When holes in As2Be2Mg (P-3m1) is calculated with r²SCAN+SOC (remark: The undoped crystal's own electrons and holes change the coefficient by 10 μV/K or more up to 10¹⁸ per cm³ at 900 K, and the second set's often at heavier doping and lower temperature too. Those values hang on the gap, and on giving electrons and holes the same relaxation time. r2SCAN usually makes a gap too narrow. HSE06 gives these bands a gap of 0.84 eV), the maximum power factor divided by relaxation time at 300 K with a Seebeck coefficient magnitude of at least 100 μV/K is 3.1 ×10¹⁰ W/(m K² s), the maximum power factor divided by relaxation time at 600 K with a Seebeck coefficient magnitude of at least 100 μV/K is 17 ×10¹⁰ W/(m K² s) and the maximum power factor divided by relaxation time at 900 K with a Seebeck coefficient magnitude of at least 100 μV/K is 36 ×10¹⁰ W/(m K² s).